YbCo2 in Fd-3m / DFT-r2SCAN / highest mode slope 6.0 cm-1/GPa / highest mode Gruneisen parameter 2.70 / least Gruneisen parameter of modes from 50 cm-1 0.36 / bulk modulus 117 GPa
FeNi5 in Cmmm / DFT-r2SCAN / highest mode slope 3.1 cm-1/GPa / highest mode Gruneisen parameter 2.30 / least Gruneisen parameter of modes from 50 cm-1 1.72 / bulk modulus 214 GPa
B2 HfRu in Pm-3m / DFT-r2SCAN / highest mode slope 1.8 cm-1/GPa / highest mode Gruneisen parameter 2.20 / least Gruneisen parameter of modes from 50 cm-1 2.2 / bulk modulus 210 GPa
Dion–Jacobson layered perovskite CsBa2Nb3O10 / DFT-r2SCAN / highest mode slope 5.7 cm-1/GPa / highest mode Gruneisen parameter 0.49 / least Gruneisen parameter of modes from 50 cm-1 -0.02 / bulk modulus 83 GPa